SrB2C8 (space group #15) by HSE -> cell volume (44 atoms) 546.0 Å³, volume per atom 12.41 Å³
Ag5Ge (space group #12) by HSE -> cell volume 212.0 Å³, number of formula units Z 2, volume per atom 17.67 Å³
YRh3Ga2 (space group P-3m1) by r²SCAN -> cell volume 94.14 Å³, number of formula units Z 1, volume per atom 15.69 Å³
Y2RhSi2 (space group #12) by r²SCAN -> cell volume (Z = 4) 393.0 Å³
SnCd4Se5 (space group #82) by HSE -> cell volume (Z = 2) 614.4 Å³, volume per atom 30.72 Å³
NaV8O13 (space group #1) by PBE+U -> cell volume 254.5 Å³, number of atoms in the cell 22
ScMgAg3 (space group #63) by r²SCAN -> cell volume (20 atoms) 368.2 Å³
SrFeSn2Ge (space group #107) by GGA-PBEsol -> cell volume 223.3 Å³, number of formula units Z 2
YVO4 (space group #63) by GGA-PBEsol -> cell volume 354.6 Å³, number of atoms in the cell 24, volume per atom 14.77 Å³
Fe3Te (space group Pmmn) by r²SCAN -> cell volume 141.0 Å³, number of atoms in the cell 8, volume per atom 17.62 Å³
BiIrO4 (space group C2/c) by r²SCAN -> cell volume 295.7 Å³, number of formula units Z 4
InGeS (space group #166) by r²SCAN+rVV10 -> cell volume (hexagonal axes, 18 atoms) 452.0 Å³